Calculated properties

Crystal  Symmetry  Theory  Result
Al2PbSnO6  Pmm2  GGA-PBEsol  cell volume V (10 atoms) 177.0 Å³
HfZrRu2N4  P2/m  r²SCAN  cell volume V 84.38 Å³; number of atoms in the cell 8
Pb3HgTe4  R3m  MACE-MPA-0 (machine-learned potential)  cell volume V (hexagonal axes, Z = 3) 1076 Å³
Co2MgO4  R3m, #160  r²SCAN  cell volume V (hexagonal axes, 42 atoms) 401.1 Å³
CuCo2Nb3  P-3m1, #164  OFR2  cell volume V (Z = 1) 84.00 Å³
YOCl  P4/nmm, #129  HSE06+D3  cell volume V 97.26 Å³; number of formula units Z 2
MnTaTe4  P2/m, #10  rVV10  cell volume V (Z = 1) 169.2 Å³
Rh4B  Cmcm, #63  r²SCAN  cell volume V (20 atoms) 247.6 Å³; volume per atom 12.38 Å³
Li3Na5Br8  R-3m, #166  r²SCAN  cell volume V (hexagonal axes) 1161 Å³; number of formula units Z 3; volume per atom 24.18 Å³
Th2Al16Cu12TlNaO48  Fm-3, #202  r²SCAN  cell volume V 2915 Å³; number of atoms in the cell 320; volume per atom 9.110 Å³
LiPtTi4  P4/mmm, #123  r²SCAN+SOC  cell volume V (Z = 1) 100.4 Å³
LaPtAsO  P4/nmm  MACE-MPA-0 (machine-learned potential)  cell volume V (8 atoms) 145.5 Å³
ZrHf2S4Se2  C2, #5  HSE06+D3  cell volume V (Z = 2) 431.7 Å³
AuRbTe  Pmma, #51  r²SCAN+rVV10  cell volume V (6 atoms) 213.7 Å³
Mo2TaB2  Cmmm, #65  r²SCAN  cell volume V 234.8 Å³; number of atoms in the cell 20
GeSi3  P3m1, #156  PET-OMAD-S (machine-learned potential)  cell volume V 164.8 Å³; number of formula units Z 2
InAgAu2Co  P3m1, #156  r²SCAN+rVV10  cell volume V (Z = 1) 92.82 Å³
Sr6SbP5  P31m, #157  HSE  cell volume V 359.4 Å³; number of formula units Z 1
CrFe3S4  P-43m  GGA-PBEsol  cell volume V (8 atoms) 129.1 Å³
CuNiO4  Amm2, #38  DFT-LDA  cell volume V 103.1 Å³; number of atoms in the cell 12
BaSiO2S  Pna21  r²SCAN+rVV10  cell volume V (Z = 4) 400.8 Å³
ZrHf3CN2  R3m, #160  PET-OMAD-S (machine-learned potential)  cell volume V (hexagonal axes, Z = 3) 282.2 Å³
WHfCrN3  P3m1, #156  r²SCAN+rVV10  cell volume V 59.96 Å³; number of atoms in the cell 6
Ti2BaN3  Immm, #71  GGA-PBEsol  cell volume V 156.4 Å³; number of formula units Z 2; volume per atom 13.03 Å³